Calculated properties

SevenNet-0 (machine-learned potential) gives GaBP2 [P3m1] a volume of the conventional unit cell of 62.51 Å³ and a number of atoms in the cell of 4.
r2SCAN meta-GGA predicts that GaMnV [I4mm] has a volume of the conventional unit cell (6 atoms) of 75.14 Å³.
r2SCAN+rVV10 gives PdAsSe4 [P2/m] a volume of the conventional unit cell (Z = 1) of 132.2 Å³.
r2SCAN meta-GGA gives NiMoP [P-62m] a volume of the conventional unit cell of 109.2 Å³, a number of formula units Z of 3 and a volume per atom of 12.13 Å³.
DFT (PBE) predicts that NbSnGe2 [P-4m2] has a volume of the conventional unit cell (Z = 1) of 112.6 Å³.
r2SCAN meta-GGA predicts that Tl2MgBaCl6 [R-3] has a volume of the conventional unit cell (hexagonal axes) of 925.4 Å³, a number of formula units Z of 3 and a volume per atom of 30.85 Å³.
r2SCAN meta-GGA gives Hf2ZnN [P63/mmc] a volume of the conventional unit cell of 124.2 Å³ and a number of formula units Z of 2.
r2SCAN meta-GGA gives RhAcSr [Pnma] a volume of the conventional unit cell of 378.0 Å³ and a number of formula units Z of 4.